Task: estimate the PBEsol result for V₃Ru₂ in P4/mmm, #123.
Answer: unit cell volume 130.3 Å³ and number of atoms in the cell 10

Q: What does PBEsol+D3 give for CaBeSi₂As₄ in I4̄, #82?
A: The unit cell volume is 356.6 Å³ and the number of formula units Z is 2.

Q: What does rVV10 give for C₆H₁₄N₄O₄S₂ in P1̄, #2?
A: The unit cell volume (Z = 1) is 300.3 Å³.

Q: What does r2SCAN give for Ca₂Fe₂TaN₅ in P2₁, #4?
A: The unit cell volume is 279.8 Å³, the number of atoms in the cell is 20 and the volume per atom is 13.99 Å³.

Q: What does r2SCAN give for BaCu₂S₂ in I4/mmm, #139?
A: The unit cell volume (Z = 2) is 190.9 Å³.

Task: estimate the PBEsol result for Au₂AgZn₄ in R3̄m, #166.
Answer: unit cell volume (hexagonal axes) 341.3 Å³ and number of atoms in the cell 21

Task: estimate the PBE result for Rb₅GdS₄ in Pmmn, #59.
Answer: unit cell volume (Z = 2) 820.4 Å³

Task: estimate the r2SCAN result for Ti₆ZnSn in P6̄m2, #187.
Answer: unit cell volume (8 atoms) 137.2 Å³ and volume per atom 17.15 Å³

Task: estimate the PBE result for beta-yttrium disilicate.
Answer: unit cell volume (22 atoms) 293.2 Å³

Q: What does PBEsol give for In₄AlPSb₄ in Imm2, #44?
A: The unit cell volume is 625.3 Å³ and the number of atoms in the cell is 20.

Q: What does PBEsol give for tetragonal strontium magnesium molybdate?
A: The unit cell volume is 243.3 Å³ and the number of atoms in the cell is 20.

Q: What does CHGNet 0.3.0 (machine-learned potential) give for AlAg in Cmmm, #65?
A: The unit cell volume (Z = 2) is 68.52 Å³.

Task: estimate the LDA result for Cs₂BaCd₂O₄ in C2/m, #12.
Answer: unit cell volume (18 atoms) 378.4 Å³

Task: estimate the r2SCAN result for SrZn₂ in P6₃/mmc, #194.
Answer: unit cell volume (12 atoms) 266.9 Å³

Task: estimate the r²SCAN+U+rVV10 result for CoCrO4 in R-3.
Answer: unit cell volume (hexagonal axes) 587.5 Å³ and number of atoms in the cell 36

Q: What does r²SCAN+rVV10 give for OsInGa₂ in P4̄2₁m, #113?
A: The unit cell volume is 308.2 Å³ and the number of formula units Z is 4.

Task: estimate the r2SCAN result for zircon-type bismuth vanadate.
Answer: unit cell volume 344.8 Å³ and number of formula units Z 4

Q: What does PET-MAD-S 1.6 (machine-learned potential) give for MgZn5S5Se in P3m1?
A: The unit cell volume is 247.2 Å³ and the number of atoms in the cell is 12.

Task: estimate the r²SCAN+rVV10 result for FeCl₃ (ferric chloride) in C2/c, #15.
Answer: unit cell volume (Z = 4) 396.3 Å³ and volume per atom 24.77 Å³

Q: What does EAM (force field) give for ZrNi5 in Cmmm?
A: The unit cell volume (Z = 2) is 144.5 Å³ and the volume per atom is 12.04 Å³.

Task: estimate the r²SCAN+D3(BJ) result for TaTi2S2Se4 in Cm.
Answer: unit cell volume 379.6 Å³ and number of atoms in the cell 18

Q: What does PET-MAD-S 1.6 (machine-learned potential) give for Ga₃N₂Sb in P3m1, #156?
A: The unit cell volume (Z = 2) is 192.0 Å³ and the volume per atom is 16.00 Å³.

Task: estimate the r2SCAN result for IrPt₂AgAl₄ in Pmmm, #47.
Answer: unit cell volume 116.1 Å³ and number of atoms in the cell 8

Q: What does r²SCAN+rVV10 give for Eu₈Cl₁₅F in Pm, #6?
A: The unit cell volume (Z = 1) is 587.3 Å³.

Task: estimate the rigid-ion Morse (force field) result for MgZnO₂ in P3m1, #156.
Answer: unit cell volume 94.76 Å³ and number of formula units Z 2

Task: estimate the rSCAN result for Cs₂GeClBr₃ in Immm, #71.
Answer: unit cell volume 524.7 Å³ and number of formula units Z 2

Q: What does rigid-ion Morse (force field) give for Ba₃ZrSn₂O₉ in Cmmm, #65?
A: The unit cell volume (Z = 2) is 428.7 Å³.

Q: What does PBEsol give for TiWO5 in I4mm?
A: The unit cell volume (14 atoms) is 243.5 Å³.

Task: estimate the GFN1-xTB (tight binding) result for AlB3As4 in Imm2 (remark: doubtful: it relaxed to a cell whose proportions differ from the given one's by over 8%).
Answer: unit cell volume 266.5 Å³, number of formula units Z 2 and volume per atom 16.66 Å³

Q: What does r2SCAN give for Sc4Ni2IrZn in R-3m?
A: The unit cell volume (hexagonal axes) is 398.2 Å³ and the number of atoms in the cell is 24.

Q: What does GFN1-xTB (tight binding) give for face-centered cubic niobium?
A: The unit cell volume is 76.72 Å³ and the number of atoms in the cell is 4.

Task: estimate the r2SCAN result for Ca3SbN in Pm-3m.
Answer: unit cell volume 113.7 Å³ and number of formula units Z 1